{"compound": "tetragonal Pt2Ti2Mg", "space_group": "P4/mbm", "method": "PET-OMAD-S (machine-learned potential)", "cell volume [Å³]": 165.3, "number of formula units Z": 2}
{"compound": "monoclinic GaB26As27", "space_group": "C2", "method": "r²SCAN", "volume of the unit cell (Z = 2) [Å³]": 1509}
{"compound": "monoclinic Cd2Si2BiAs3", "space_group": "C2", "method": "HSE", "unit cell volume [Å³]": 416.8, "number of formula units Z": 2}
{"compound": "trigonal Be2HgS3", "space_group": "P3m1", "method": "GGA-PBEsol", "cell volume V (Z = 1) [Å³]": 104.5, "volume per atom [Å³]": 17.42}
{"compound": "Y3AuAl3", "space_group": "C2/m", "method": "GGA-PBEsol", "unit cell volume (Z = 4) [Å³]": 639.5, "volume per atom [Å³]": 22.84}
{"compound": "trigonal Hf2KCl6", "space_group": "P-31m", "method": "r²SCAN", "volume of the unit cell (Z = 1) [Å³]": 248.8}
{"compound": "monoclinic In5Ir2Sc4", "space_group": "P2/m", "method": "r²SCAN", "cell volume (Z = 1) [Å³]": 232.6}
{"compound": "Na4Br3Cl", "space_group": "Pm-3m", "method": "GGA-PBEsol", "unit cell volume [Å³]": 199.6, "number of formula units Z": 1}
{"compound": "calcite CaCO3", "space_group": "R-3c", "method": "GGA-PBEsol", "unit-cell volume (hexagonal axes, Z = 6) [Å³]": 365.9}
{"compound": "triclinic CuY2S2Te2O14", "space_group": "P-1", "method": "r²SCAN", "unit cell volume [Å³]": 278.9, "number of atoms in the cell": 21, "volume per atom [Å³]": 13.28}
{"compound": "Ba3La", "space_group": "P-6m2", "method": "r²SCAN", "cell volume V (4 atoms) [Å³]": 219.4}
{"compound": "LaGa2Sb", "space_group": "P4/mmm", "method": "rev-vdW-DF2", "cell volume V (Z = 1) [Å³]": 96.09}
{"compound": "Co6Zn3SiGe2", "space_group": "Cmmm", "method": "HISS", "volume of the conventional unit cell [Å³]": 263.5, "number of formula units Z": 2}
{"compound": "cubic TiBaO3", "method": "OFR2", "cell volume V [Å³]": 62.87, "number of formula units Z": 1}
{"compound": "orthorhombic ZrCs2I3Cl3", "space_group": "Fmm2", "method": "SevenNet-l3i5+D3(BJ) (machine-learned potential)", "volume of the conventional unit cell [Å³]": 1382, "number of formula units Z": 4}
{"compound": "orthorhombic CoBiGeO5", "space_group": "Pbam", "method": "r2SCAN+U+rVV10", "cell volume (Z = 4) [Å³]": 354.6}
{"compound": "trigonal SnGe6Si", "space_group": "P3m1", "method": "r²SCAN", "unit cell volume [Å³]": 191.6, "number of formula units Z": 1}
{"compound": "triclinic Si2Sb2TeSe5", "space_group": "P1", "method": "optB86b-vdW", "unit cell volume [Å³]": 273.7, "number of atoms in the cell": 10, "volume per atom [Å³]": 27.37}
{"compound": "rhombohedral Ag4Sb4Se7S", "space_group": "R3m", "method": "SevenNet-l3i5 (machine-learned potential)", "volume of the unit cell (hexagonal axes) [Å³]": 1148, "number of atoms in the cell": 48}
{"compound": "monoclinic ZrHf2ScC2N2", "space_group": "P21/m", "method": "r²SCAN", "volume of the conventional unit cell [Å³]": 194.2, "number of formula units Z": 2}
{"compound": "tetragonal TaAs", "space_group": "I41md", "method": "SevenNet-l3i5 (machine-learned potential)", "conventional cell volume [Å³]": 141.4, "number of atoms in the cell": 8}
{"compound": "tetragonal V3O4", "space_group": "I41md", "method": "r²SCAN", "unit-cell volume [Å³]": 299.9, "number of formula units Z": 4, "volume per atom [Å³]": 10.71}
{"compound": "Na3PO4", "space_group": "I-42m", "method": "r²SCAN", "volume of the unit cell (16 atoms) [Å³]": 214.7, "volume per atom [Å³]": 13.42}
{"compound": "Ir4InSn6", "space_group": "I-42m", "method": "r²SCAN", "unit cell volume (Z = 2) [Å³]": 470.4}
{"compound": "hexagonal MgCl2", "space_group": "P63/mmc", "method": "PBEsol+D3(BJ)", "conventional cell volume (Z = 2) [Å³]": 148.6}
{"compound": "triclinic C4N5Se3", "space_group": "P-1", "method": "rVV10", "unit cell volume [Å³]": 351.4, "number of atoms in the cell": 24}
{"compound": "PbCaZr2O6", "space_group": "P4/mmm", "method": "r²SCAN", "conventional cell volume (Z = 1) [Å³]": 141.6, "volume per atom [Å³]": 14.16}
{"compound": "tetragonal MgSr2O2Cl2", "space_group": "I4/mmm", "method": "r2SCAN+rVV10", "volume of the conventional unit cell [Å³]": 247.2, "number of formula units Z": 2}
{"compound": "rhombohedral Ru2HfTe6", "space_group": "R-3m", "method": "r2SCAN+rVV10", "unit cell volume (hexagonal axes, 27 atoms) [Å³]": 741.4}
{"compound": "hexagonal diamond Sn", "method": "MACE-MPA-0 (machine-learned potential)", "unit cell volume [Å³]": 142.3, "number of atoms in the cell": 4}
{"compound": "orthorhombic Mn2BaO4", "space_group": "Pbcn", "method": "r2SCAN+U", "conventional cell volume (28 atoms) [Å³]": 399.0}
{"compound": "trigonal Sn2GaAlBa2H2", "space_group": "P3m1", "method": "r²SCAN", "cell volume V [Å³]": 389.6, "number of atoms in the cell": 16}